First-principles data

r2SCAN meta-GGA run on HfWO4 (P4/nmm), +2% biaxial strain in the (001) plane, other dimensions held finished: density of states within about 0.4 eV of the Fermi energy = 0.665 states/eV per atom, strain energy = 18.15 meV/atom, mean in-plane stress σ∥ (positive = tensile) = 14.24 GPa
r²SCAN+rVV10 run on AgTeO4 (P2/m) finished: formation energy relative to the convex hull = 95 meV/atom, atomisation energy per atom = 3.54 eV per atom, density = 6.34 g/cm^3, formation energy per atom including spin-orbit coupling = -0.689 eV per atom
r²SCAN with HSE06 band edges run on AgCuGa2Se4 (I-4), Ga on the Cu site (Ga_{Cu}) (remark: further charges may be stable) finished: (2+/0) transition level above the valence band = 1.06 eV, (2+/0) transition level below the conduction band = 0.25 eV
HSE06 hybrid DFT run on TlBi4F13 (I-4) finished: calculated energy gap = 5.54 eV
r²SCAN+U run on NiPdAlF6 (C2/c) finished: stiffness matrix element C11 = 128 GPa, stiffness matrix element C12 = 70.6 GPa, stiffness matrix element C13 = 46.4 GPa, stiffness matrix element C22 = 114 GPa, stiffness matrix element C23 = 37.8 GPa, stiffness matrix element C33 = 58.6 GPa
r²SCAN+rVV10 shifted to the HSE06 gap run on iodine trifluoride (Pnma) finished: n∞ = 1.77, electronic contribution to the dielectric constant = 3.12, RI at 589 nm = 1.81, static electronic birefringence = 0.311, 589 nm birefringence = 0.328, Abbe number (νd) = 25
Boltzmann transport with scattering in proportion to the density of states (r²SCAN's bands fitted to HSE06's, with spin-orbit coupling) run on Pd5As2Se8 (C2/c), temperature: 600, bands: hse06, doping: 19 finished: Seebeck coefficient at 600 K and an electron concentration of 10¹⁹ cm⁻³ (scattering rate proportional to the DOS) = -389 uV/K, Seebeck coefficient at 600 K and a hole concentration of 10¹⁹ cm⁻³ (scattering rate proportional to the DOS) = 486 uV/K
r²SCAN+rVV10 run on 76.5HfO2·23.5Sc2O3 glass (remark: a learned potential made the glass) finished: vibrational specific heat (harmonic, T = 500 K) = 0.401 J/g·K, vibrational specific heat (harmonic, T = 600 K) = 0.414 J/g·K
r²SCAN+rVV10 run on FrSnSe2S (P-1) finished: formation enthalpy = -0.82 eV per atom
r²SCAN+U run on MnCrBO4 (Pnma) finished: shear modulus = 108 GPa, Young's modulus of elasticity = 274 GPa
r2SCAN meta-GGA run on K2Bi(CO3)(PO4) (P2_1/m) finished: principal component of the electric field gradient at the potassium site = 0.83 ×10²¹ V/m², quadrupole asymmetry parameter for potassium = 0.71, K NQCC (absolute value) = 1.21 MHz, position of the highest-frequency peak in the potassium NQR spectrum = 0.655 MHz, principal component of the electric field gradient at the bismuth site = -24.8 ×10²¹ V/m², quadrupole asymmetry parameter for bismuth = 0.58
PET-OMAD-S (machine-learned potential) run on ordered CSi0.5Ge1.5 (Cm) finished: formation enthalpy = 0.40 eV per atom